Calculated properties

According to r2SCAN, orthorhombic AuPSb2 (Pmm2) has a density of states at the Fermi level with spin-orbit coupling of 0.28 per eV per atom.
According to PBEsol, hexagonal LaPdSi (P-6m2) (uniaxial strain ε = -1.2% along [1-100]) (remark: without LO-TO splitting) has a highest phonon wavenumber at q = 0 (without LO–TO splitting) of 315 cm^-1.
At the r²SCAN+rVV10 level, the 121Sb Mössbauer spectrum of monoclinic S4SbTi (P2/m) shows an isomeric shift of Sb referred to InSb of -1.87 mm/s, a quadrupolar coupling constant at the Sb nucleus of -1.27 mm/s, a zz component of the Sb electric-field-gradient tensor in its principal axis system of 2.91 ×10²¹ V/m² and an EFG asymmetry (Sb) of 0.69.
At the r2SCAN level, rhombohedral C2MgO6Rb2 (R-3m) shows a convex hull distance ΔE_hull of 11 meV atom⁻¹, a cohesive energy per atom of 5.25 eV atom⁻¹ and a crystallographic density D_x of 3.63 g/cc.